Calculated properties

rhombohedral lithium antimonate (LiSbO₃) (R3̄) / r2SCAN / electron self-trapping energy: 0.01 eV / energy of the self-trapped electron level below the conduction band edge: 1.67 eV / self-trapping energy EST of an electron polaron on a metal or metalloid atom: 0.01 eV
BiZn2Sb3O12 (Cmm2) / r2SCAN (remark: no self-trapped carrier was found) / electron self-trapping energy: 0.00 eV